First-principles data

Formula, Method, Remark, Change in threshold voltage [V], Thickness gain [Å], Formation energy per cation from the crystalline oxide [eV]
amorphous SiO2–HfO2 dielectric stack incorporating a layer of Sc–Dy–O with cation fractions of 75% Sc and 25% Dy, r²SCAN, a learned potential made the glass, -0.182, 2.27, 0.172